Calculated properties

At the DFT-r2SCAN level, YLiS2 (space group P2/m) shows a unit-cell volume (8 atoms) of 177.2 Å³.

At the DFT-PBEsol level, ScMnRuGe2 (space group I-4m2) shows a unit-cell volume of 159.7 Å³ and a number of atoms in the cell of 10.

At the MACE-MPA-0 (machine-learned potential) level, Cu2Co2N (space group P4/mmm) shows a unit-cell volume (Z = 1) of 53.96 Å³.

According to DFT-r2SCAN, Ti14Ge3N12 (space group P-6m2) has a unit-cell volume (Z = 1) of 309.4 Å³.

According to r2SCAN+U, Ba2Ti2O5 (space group Imma) has a unit-cell volume of 540.4 Å³, a number of atoms in the cell of 36 and a volume per atom of 15.01 Å³.

According to PET-OMAD-S (machine-learned potential), InGa2N3 (space group Cmc2_1) has a unit-cell volume (24 atoms) of 302.7 Å³.

According to DFT-r2SCAN, NiRuF8 (space group C2/m) has a unit-cell volume (20 atoms) of 244.8 Å³.

According to DFT-r2SCAN, Ag2CuInS4 (space group Aem2) has a unit-cell volume of 702.3 Å³ and a number of atoms in the cell of 32.

At the DFT-r2SCAN level, SrInRhO4 (space group Pmc2_1) shows a unit-cell volume of 346.6 Å³ and a number of formula units Z of 4.

According to DFT-PBEsol, In5P2As3 (space group I-4m2) has a unit-cell volume of 541.6 Å³, a number of atoms in the cell of 20 and a volume per atom of 27.08 Å³.

According to DFT-r2SCAN, velikite (Cu2HgSnS4) has a unit-cell volume (Z = 2) of 341.4 Å³.

At the SevenNet-0 (machine-learned potential) level, Pb3CdSe2Te2 (space group R-3m) shows a unit-cell volume (hexagonal axes) of 734.7 Å³, a number of atoms in the cell of 24 and a volume per atom of 30.61 Å³.